Calculated properties

crystal  space group  system  method  remark  result
B4P2AsSb(11-20)  R3m  film thickness 6.7 Å  HISS  -  calculated band gap 1.35 eV
In0.48Zn0.4Si0.12Ox glass  -  -  DFT-r2SCAN  a learned potential made the glass  static dielectric constant 14.025